MoF3 (molybdenum trifluoride) (R-3c, #167), (01-12) surface plane, terminated by a half layer of F, with F and Mo beneath / r2SCAN+U / outward relaxation of surface F atoms relative to the slab center -0.65 Å
Mn9Te8 (P1, #1) / r2SCAN+rVV10 / formation energy relative to the convex hull 120 meV atom⁻¹ / cohesive energy 3.43 eV/atom / crystal density 6.01 g/cm^3 / energy of formation including the spin-orbit interaction -0.406 eV/atom
Ir5BeGa4 (P4/mmm) / r²SCAN / average net Bader charge per Ir atom -1.04 e / average net Bader charge per Be atom 1.62 e / average net Bader charge per Ga atom 0.90 e
Li4Be2P2S (P-3m1, #164) / HSE06+D3 / E_f -0.9 eV/atom
ZrZnGa2 (P4/mmm, #123), at p = 1.5 GPa / r²SCAN / lowest optical phonon frequency at Γ (imaginary shown as negative) 122.5 cm^-1
MgCdScN (P2/m, #10), 1:1 superlattice / PBEsol / calculated energy band gap 0.0 eV
RbLiIrCl6 (P-31c) / r²SCAN / crystal density 3.241 g/cm^3 / mean nearest-neighbour (NN) spacing 2.459 Å / length of lattice vector a 6.315 Å / lattice parameter c 14.76 Å
rhombohedral boron carbide (R-3m, #166), temperature: 600 K / r²SCAN / lattice thermal conductivity κL 58 W/(m·K) / phonon thermal conductivity of the isotopically pure crystal 63 W/(m·K) / lattice thermal conductivity at a grain size of 100 nm 32 W/(m·K) / thermal diffusivity of the lattice 14 mm²/s / constant-volume volumetric heat capacity ρc_v 4.28 MJ/(m³ K) / heat-capacity-weighted phonon–phonon linewidth in per cent of frequency 0.43
FePSe (P21/c, #14), positive charge carriers (holes) / r2SCAN with spin–orbit coupling (remark: The undoped crystal's own electrons and holes change the coefficient by 10 μV/K or more up to 10¹⁹ per cm³ at 900 K, and the second set's often at heavier doping and lower temperature too. Those values, of which some even have their sign reversed, hang on the gap, and on giving electrons and holes the same relaxation time. r2SCAN usually makes a gap too narrow) / thermoelectric power at 600 K and a carrier density of 1e+18 cm⁻³ 843 uV/K / thermoelectric power at 600 K and a carrier density of 1e+19 cm⁻³ 646 uV/K / thermoelectric power at 600 K and a carrier density of 1e+20 cm⁻³ 447 uV/K / thermoelectric power at 600 K and a carrier density of 1e+21 cm⁻³ 249 uV/K
CuPt-ordered InGaP2 (R3m), interstitial H / HSE06 / (1−/1+) charge transition level above the VBM 1.20 eV / (1−/1+) charge transition level below the CBM 0.29 eV
LuCuW2O8 (P2/c, #13) / r2SCAN shifted to the HSE06 gap / calculated offset of the absorption onset above the band gap 0.23 eV / direct absorption edge (α = 10 μm⁻¹) 2.47 eV / α_dir(589 nm) 0.00 per μm / theoretical maximum power conversion efficiency of a 0.5 μm thick solar cell from direct absorption 14.7 %
Ca8Ir2Ga (C2/m) / r²SCAN / interband contribution to ε2 at 3 eV 7.0 / interband contribution to ε2 at 5 eV 4.2